Simulation summary

compound & symmetry & theory & result \\
\hline
indium gallium sulfide (InGaS$_2$) & P-6m2, #187 & PBE+D4 & cell volume 188.2 Å³; number of formula units Z 2 \\
Sc$_2$Pd$_3$Sn intermetallic & P-3m1, #164 & r2SCAN & unit cell volume (Z = 2) 211.6 Å³ \\
Li2CuO2(O2) & P2/m & PBE & volume of the conventional unit cell 271.9 Å³; number of atoms in the cell 28 \\
monoclinic Na$_3$AlF$_6$ & - & PBE & cell volume (20 atoms) 246.8 Å³ \\
InB$_3$Al$_2$N$_6$ & P3m1, #156 & PBEsol & cell volume (Z = 1) 106.2 Å³; volume per atom 8.851 Å³ \\
Cs$_3$Bi$_2$Br$_6$Cl$_3$ & P-3m1, #164 & r2SCAN+rVV10 & cell volume V (14 atoms) 502.3 Å³ \\
SrMg2SbBi & P3m1 & LDA & cell volume V (5 atoms) 147.0 Å³ \\
ZrHf$_2$Se$_5$S & Cm, #8 & SevenNet-0+D3(BJ) (machine-learned potential) & unit cell volume (18 atoms) 428.0 Å³ \\
TiSeTe & P-3m1 & r2SCAN+D3(BJ) & cell volume V 145.5 Å³; number of formula units Z 2; volume per atom 24.24 Å³ \\
LaIr intermetallic & P6$_3$/mmc, #194 & rSCAN & unit cell volume 100.4 Å³; number of formula units Z 2 \\
RbGeI$_3$ & Pna2$_1$, #33 & r2SCAN+rVV10 & cell volume V 812.8 Å³; number of atoms in the cell 20 \\
lithium gold sulfide (LiAuS) & Fddd, #70 & r2SCAN+rVV10 & volume of the unit cell 894.7 Å³; number of atoms in the cell 48 \\
Hf$_2$Ga intermetallic & I4/mcm, #140 & MACE-MPA-0 (machine-learned potential) & unit cell volume (Z = 4) 234.6 Å³ \\
rutile SnO2 & P42/mnm & PW91 & volume of the unit cell 77.92 Å³; number of atoms in the cell 6 \\
Ge$_2$Si & Fm-3m, #225 & LDA & volume of the conventional unit cell (12 atoms) 225.3 Å³ \\
ruthenium cobalt silicide (RuCoSi$_4$) & P4/mmm, #123 & PET-OMat-S (machine-learned potential) & cell volume V 84.43 Å³; number of formula units Z 1 \\